Calculated properties

Q: What does r²SCAN+U give for InV3O8 in P1?
A: The E_f is -2.25 eV/atom.

Task: estimate the r2SCAN result for BaAl2Sn2 in Pnma.
Answer: E_f -0.38 eV/atom